formula & symmetry & theory & mean atomic volume [Å³ per atom] \\
\hline
ScHf$_3$C$_2$S$_2$ & #156 & rev-vdW-DF2 & 14.7 \\